First-principles data

Within DFT-PBEsol, Ca2BiPO6 in Cmc21 is found to have a cell volume V of 557.6 Å³, a number of formula units Z of 4 and a volume per atom of 13.94 Å³.
the niobium vanadium silicide NbVSi2 in Pmmm was studied in DFT-PBE, where its cell volume V (Z = 1) equals 58.07 Å³ and its volume per atom equals 14.52 Å³.
MgB2C2 in Pbcn was studied in DFT-r2SCAN, where its cell volume V (20 atoms) equals 189.4 Å³ and its volume per atom equals 9.470 Å³.
Within DFT-r2SCAN, Sr2MnPt4Ge3 in P-4m2 is found to have a cell volume V of 197.2 Å³ and a number of atoms in the cell of 10.
Within DFT-PBEsol, the yttrium tantalum niobium oxide Y2TaNbO8 in Pnc2 is found to have a cell volume V of 303.5 Å³ and a number of formula units Z of 2.
the copper indium aluminum selenide Cu2InAlSe4 in I-4 was studied in PET-OMat-S (machine-learned potential), where its cell volume V equals 379.4 Å³ and its number of formula units Z equals 2.
Within r2SCAN+D3(BJ), the zirconium sulfide ZrS3 in P2_1/m is found to have a cell volume V (8 atoms) of 166.2 Å³.
intermetallic Zr3Fe2Rh in P4/mmm was studied in DFT (LDA), where its cell volume V (6 atoms) equals 93.00 Å³.
Within SevenNet-l3i5 (machine-learned potential), Pb5Bi in R32 is found to have a cell volume V (hexagonal axes) of 575.6 Å³ and a number of atoms in the cell of 18.
Within r2SCAN+rVV10, C2H6SeSCl2 in Cm is found to have a cell volume V of 335.0 Å³, a number of atoms in the cell of 24 and a volume per atom of 13.96 Å³.
the zirconium sulfide ZrS2 in Fd-3m was studied in DFT-HSE06, where its cell volume V (48 atoms) equals 1138 Å³.
Within DFT-r2SCAN, Al2Zn5Mn4Mo2B2 in Cmmm is found to have a cell volume V (30 atoms) of 393.9 Å³.
intermetallic BaLi3 in Pmmm was studied in DFT-PBEsol, where its cell volume V equals 119.3 Å³, its number of formula units Z equals 1 and its volume per atom equals 29.82 Å³.
Within SCAN, rhombohedral perovskite NbKO3 is found to have a cell volume V (hexagonal axes) of 193.5 Å³ and a number of formula units Z of 3.
intermetallic NbPd5Ag2 in Fmmm was studied in DFT-HSE06, where its cell volume V (32 atoms) equals 502.9 Å³.
GaSiTe in C2/m was studied in rVV10, where its cell volume V equals 330.8 Å³ and its number of atoms in the cell equals 12.